{"compound": "TaFeRhZn", "space_group": "F-43m", "method": "r2SCAN", "distance between the nearest iron and zinc atoms [Å]": 2.63, "distance between the nearest tantalum and iron atoms [Å]": 2.63, "distance between the nearest tantalum and rhodium atoms [Å]": 2.63}
{"compound": "Cs2TaCl6", "space_group": "Fm-3m", "method": "r2SCAN+rVV10", "ΔE_hull [meV/atom]": 0.0, "cohesive energy [eV/atom]": 4.02, "volumetric mass density [g/cc]": 4.11, "formation energy with SOC [eV/atom]": -2.045, "observed": "formation enthalpy = -1711 kJ/mol (single crystal, 298 K)"}
{"compound": "Li2Rh2GeO6", "space_group": "C2/m", "method": "r2SCAN", "E_form [eV/atom]": -1.54}
{"compound": "triclinic Mn4Al11", "method": "r2SCAN + spin-orbit coupling", "magnetocrystalline anisotropy constant [MJ/m³]": 0.13, "magnetocrystalline anisotropy energy [meV per magnetic atom]": 0.042, "μ₀M_spin [T]": 0.12}